r2SCAN with HSE06 band edges run on orthorhombic KNa2YSi6O15 [Imma, #74], substitutional fluorine on the oxygen site (F_O), 16j site at (0.19, 0.09, 0.08), most favorable growth conditions for the defect finished: charge-state +1 formation energy (EF at the VB maximum) = -3.21 eV, charge-state 0 formation energy (EF at the VB maximum) = 2.56 eV, charge-state -1 formation energy (EF at the VB maximum) = 7.32 eV
r2SCAN with HSE06 band edges run on brownmillerite-type Sr2In2O5, strontium self-interstitial (Sr_i), at the defect's most favorable μ limit (remark: further charges may be stable) finished: charge-state +2 formation energy (EF at the VB maximum) = -1.24 eV
r2SCAN with HSE06 band edges run on monoclinic YCuSe2 [P2/m, #10], substitutional nitrogen on the selenium site (N_Se), 2n site at (0.26, 0.5, 0.17), growth conditions most favorable to the defect finished: charge-state 0 formation energy (EF at the VB maximum) = 3.05 eV, charge-state -1 formation energy (EF at the VB maximum) = 3.08 eV
r2SCAN with HSE06 band edges run on tetragonal platinum(II) sulfide, substitutional chlorine on the sulfur site (Cl_S), at the defect's most favorable μ limit (remark: further charges may be stable) finished: charge-state +1 formation energy (EF at the VB maximum) = 0.66 eV, charge-state 0 formation energy (EF at the VB maximum) = 2.29 eV
r2SCAN+rVV10 with HSE06 band edges run on trigonal CaBr2·6H2O [P321, #150], substitutional chlorine on the oxygen site (Cl_O), 3e site at (0.3, 0, 0), most favorable growth conditions for the defect finished: charge-state +1 formation energy (EF at the VB maximum) = 1.25 eV, charge-state 0 formation energy (EF at the VB maximum) = 4.13 eV, charge-state -1 formation energy (EF at the VB maximum) = 5.23 eV
r2SCAN with HSE06 band edges run on GaAl4P5 [Imm2], P on Ga's site, in the growth that favours it most finished: charge-state +2 formation energy (EF at the VB maximum) = -0.77 eV, charge-state +1 formation energy (EF at the VB maximum) = 0.47 eV, charge-state 0 formation energy (EF at the VB maximum) = 1.96 eV, charge-state -1 formation energy (EF at the VB maximum) = 4.21 eV, charge-state -2 formation energy (EF at the VB maximum) = 7.00 eV
r2SCAN+rVV10 with HSE06 band edges run on Mg2CdTe3 [Cc], Mg on Cd's site, in the growth that favours it most finished: charge-state +2 formation energy (EF at the VB maximum) = 0.87 eV, charge-state 0 formation energy (EF at the VB maximum) = 0.00 eV
r2SCAN+rVV10 with HSE06 band edges run on h-BN [P63/mmc], B vacancy, in the growth that favours it most finished: charge-state -3 formation energy (EF at the VB maximum) = 18.43 eV
r2SCAN with HSE06 band edges run on rock-salt magnesium oxide, magnesium self-interstitial (Mg_i), at the defect's most favorable μ limit (remark: further charges may be stable) finished: charge-state +2 formation energy (EF at the VB maximum) = -0.87 eV
r2SCAN+rVV10 with HSE06 band edges run on Mg2In2Se5 [P-3m1], In on Mg's site, in the growth that favours it most finished: charge-state +1 formation energy (EF at the VB maximum) = -1.29 eV, charge-state 0 formation energy (EF at the VB maximum) = 0.15 eV
r2SCAN+rVV10 with HSE06 band edges run on tetragonal ordered Ga0.5Al0.5Sb [P-4m2, #115], substitutional oxygen on the antimony site (O_Sb), at the defect's most favorable μ limit (remark: further charges may be stable) finished: charge-state +1 formation energy (EF at the VB maximum) = 2.79 eV, charge-state 0 formation energy (EF at the VB maximum) = 3.44 eV, charge-state -1 formation energy (EF at the VB maximum) = 3.80 eV
r2SCAN+rVV10 with HSE06 band edges run on orthorhombic Rb2Pd3Se4 [Fddd, #70], rubidium on the palladium site (Rb_Pd), at (0.12, 0.12, 0.12) on Wyckoff site 8a, growth optimized to form this defect finished: charge-state +1 formation energy (EF at the VB maximum) = 3.15 eV, charge-state 0 formation energy (EF at the VB maximum) = 2.65 eV, charge-state -1 formation energy (EF at the VB maximum) = 3.32 eV
r2SCAN with HSE06 band edges run on Sr3Ta6Si4O26 [P-62m], Sr vacancy, in the growth that favours it most finished: charge-state +2 formation energy (EF at the VB maximum) = 1.28 eV, charge-state +1 formation energy (EF at the VB maximum) = 1.65 eV, charge-state -2 formation energy (EF at the VB maximum) = 5.59 eV
r2SCAN+rVV10 with HSE06 band edges run on tetragonal Ag2MgSiTe4 [I-42m, #121], substitutional fluorine on the tellurium site (F_Te), at the defect's most favorable μ limit finished: charge-state +1 formation energy (EF at the VB maximum) = 1.69 eV, charge-state -1 formation energy (EF at the VB maximum) = 2.96 eV
r2SCAN with HSE06 band edges run on trigonal BaCu2SnS4 (CBTS) [P3121, #152], substitutional lanthanum on the barium site (La_Ba), at the defect's most favorable μ limit finished: charge-state +1 formation energy (EF at the VB maximum) = -0.37 eV
r2SCAN+rVV10 with HSE06 band edges run on orthorhombic Sr3AlP3 [Cmce, #64], phosphorus vacancy (V_P), 16g position, fractional coordinates 0.16, 0.2, 0.62, growth environment where the defect forms most readily (remark: further charges may be stable) finished: charge-state +3 formation energy (EF at the VB maximum) = -1.06 eV, charge-state +2 formation energy (EF at the VB maximum) = -0.89 eV, charge-state +1 formation energy (EF at the VB maximum) = -0.16 eV
r2SCAN+rVV10 with HSE06 band edges run on tetragonal ordered AgIn0.5Al0.5Te2 [I-4, #82], indium on the silver site (In_Ag), at (0, 0, 0) on Wyckoff site 2a, growth optimized to form this defect finished: charge-state +2 formation energy (EF at the VB maximum) = -0.51 eV, charge-state 0 formation energy (EF at the VB maximum) = 1.27 eV, charge-state -1 formation energy (EF at the VB maximum) = 3.08 eV, charge-state -2 formation energy (EF at the VB maximum) = 4.69 eV
r2SCAN with HSE06 band edges run on SrSc2(SeO3)4 [P-1], Sc on Sr's site, in the growth that favours it most finished: charge-state +1 formation energy (EF at the VB maximum) = -0.52 eV, charge-state 0 formation energy (EF at the VB maximum) = 2.93 eV, charge-state -1 formation energy (EF at the VB maximum) = 5.75 eV
r2SCAN+rVV10 with HSE06 band edges run on Hg2Cd2ZnTe5 [I-4m2], Cd vacancy, in the growth that favours it most (remark: further charges may be stable) finished: charge-state +4 formation energy (EF at the VB maximum) = 2.26 eV, charge-state +3 formation energy (EF at the VB maximum) = 1.87 eV, charge-state +2 formation energy (EF at the VB maximum) = 1.73 eV, charge-state 0 formation energy (EF at the VB maximum) = 1.49 eV, charge-state -2 formation energy (EF at the VB maximum) = 1.81 eV
r2SCAN with HSE06 band edges run on orthorhombic Mg2InSbN4 [Pmn21, #31], indium on the magnesium site (In_Mg), at the chemical potentials of the host's decomposition phases (remark: further charges may be stable) finished: charge-state +1 formation energy (EF at the VB maximum) = -1.45 eV
r2SCAN with HSE06 band edges run on Sr2CoTaO6 [Fm-3m], Ni on Ta's site, in the growth that favours it most (remark: further charges may be stable) finished: charge-state -1 formation energy (EF at the VB maximum) = 3.59 eV, charge-state -2 formation energy (EF at the VB maximum) = 5.48 eV, charge-state -3 formation energy (EF at the VB maximum) = 7.65 eV
r2SCAN+rVV10 with HSE06 band edges run on rhombohedral CuSbS3 [R-3, #148], antimony vacancy (V_Sb), at the defect's most favorable μ limit (remark: further charges may be stable) finished: charge-state +1 formation energy (EF at the VB maximum) = 2.05 eV, charge-state -1 formation energy (EF at the VB maximum) = 3.51 eV, charge-state -2 formation energy (EF at the VB maximum) = 5.00 eV
r2SCAN+rVV10 with HSE06 band edges run on RhSF [P3m1], O on F's site, in the growth that favours it most finished: charge-state 0 formation energy (EF at the VB maximum) = 1.25 eV, charge-state -1 formation energy (EF at the VB maximum) = 2.11 eV
r2SCAN+rVV10 with HSE06 band edges run on tetragonal BeCdSn2As4 [I-4, #82], beryllium vacancy (V_Be), at the defect's most favorable μ limit (remark: further charges may be stable) finished: charge-state +2 formation energy (EF at the VB maximum) = 1.96 eV, charge-state 0 formation energy (EF at the VB maximum) = 1.57 eV, charge-state -1 formation energy (EF at the VB maximum) = 1.75 eV, charge-state -2 formation energy (EF at the VB maximum) = 1.91 eV